[r²SCAN+rVV10] InCuSe2 [P-4m2], (100) facet, outermost layer CuSe, subsurface InSe: WF = 5.5 eV; vs experimental value: InCuSe2 (chalcopyrite, I-42d): work function 5.2 eV
[r2SCAN] Sn2Au3 [Fdd2], (100) facet, 8.6 Å thick film: WF = 4.5 eV
[r²SCAN+rVV10] GaVFe2 [Fm-3m], (311) facet: WF = 4.2 eV
[r2SCAN] Ti3Mn2Rh [P-3m1], (11-21) surface: WF = 3.8 eV
[r2SCAN] RuIrO4 [I41md], (100) surface, ending in O over RuIrO2: WF = 5.7 eV
[r2SCAN] WB4 [P63/mmc], (10-10) facet, outermost layer WB4, subsurface WB4: WF = 5.4 eV
[r2SCAN] Ru4GdCsSi4 [P4/mmm], (101) facet: WF = 4.1 eV
[r²SCAN+rVV10] WTeSe [C2/m], (100) facet: WF = 4.8 eV